First-principles data

Formula, Space group, Theory, Mean electron effective mass [m_e]
Sr4ZnCdP2As2, Pm, DFT-PBEsol, 0.10
monoclinic HgCd2O3, Cc, PBEsol+D3, 1.37